Computed values

1. HfGeSi₂O₈ (space group No. 12): DFT-PBE cell volume 230.7 Å³, number of formula units Z 2, volume per atom 9.611 Å³
2. PdNb2Se6 (space group C2/m): rVV10 cell volume V (Z = 2) 413.1 Å³, volume per atom 22.95 Å³